Simulation summary

[r2SCAN] V2CoRh6 (space group Fmmm, #69): shear modulus = 113 GPa, Young's modulus = 295 GPa, Poisson ratio = 0.30, density = 10.8 g/cm³, hydrostatic bulk modulus = 248 GPa, universal anisotropy index = 0.70
[r2SCAN] cuprite (copper(I) oxide), Cl dopant on an O site paired with a Zn dopant on a Cu site: transition level above valence band (+1/0) = -0.08 eV